compound & symmetry & functional & result \\
\hline
ZrSi3C4 & P-4m2 & GGA-PBEsol & lowest zone-centre optic mode frequency (negative when imaginary) 125.3 1/cm \\
Ba₃Cr₂O₈ & C2, No. 5 & r²SCAN+U & shear elastic modulus 35 GPa; E 91 GPa \\